Simulation summary

Task: estimate the r2SCAN result for a-Co70B25W5 (remark: a learned potential made the glass).
Answer: harmonic lattice specific heat CV at 500 K 0.440 J g⁻¹ K⁻¹ and harmonic lattice specific heat CV at 600 K 0.448 J g⁻¹ K⁻¹

Q: What does r²SCAN+rVV10 give for non-crystalline B0.5Y0.32Al0.18O1.091N0.273 (remark: a learned potential made the glass)?
A: The harmonic lattice specific heat CV at 100 K is 0.228 J g⁻¹ K⁻¹, the harmonic lattice specific heat CV at 150 K is 0.351 J g⁻¹ K⁻¹, the harmonic lattice specific heat CV at 200 K is 0.452 J g⁻¹ K⁻¹, the harmonic lattice specific heat CV at 250 K is 0.536 J g⁻¹ K⁻¹, the harmonic lattice specific heat CV at 300 K is 0.604 J g⁻¹ K⁻¹ and the harmonic lattice specific heat CV at 400 K is 0.707 J g⁻¹ K⁻¹.

Task: estimate the r²SCAN+rVV10 result for non-crystalline 77.2SnO2–8.7Ga2O3–14.1MgO (mol%) (remark: a learned potential made the glass).
Answer: harmonic lattice specific heat CV at 100 K 0.165 J g⁻¹ K⁻¹, harmonic lattice specific heat CV at 150 K 0.252 J g⁻¹ K⁻¹, harmonic lattice specific heat CV at 200 K 0.320 J g⁻¹ K⁻¹, harmonic lattice specific heat CV at 250 K 0.372 J g⁻¹ K⁻¹, harmonic lattice specific heat CV at 300 K 0.410 J g⁻¹ K⁻¹ and harmonic lattice specific heat CV at 400 K 0.458 J g⁻¹ K⁻¹